Ca2Pd6Te in C2/m, monoclinic was studied in r²SCAN, where its Ca-site Vzz equals 0.84 ×10²¹ V/m², its EFG asymmetry parameter η at the Ca site equals 0.06, its absolute value of eQV_zz/h at the calcium nucleus equals 0.830 MHz, its highest nuclear quadrupole resonance frequency of calcium equals 0.178 MHz, its Te-site Vzz equals -3.43 ×10²¹ V/m² and its EFG asymmetry parameter η at the Te site equals 0.37.
Within r²SCAN, HoRh2B2C in I4/mmm, tetragonal is found to have a C-site Vzz of -2.79 ×10²¹ V/m² and an EFG asymmetry parameter η at the C site of 0.00.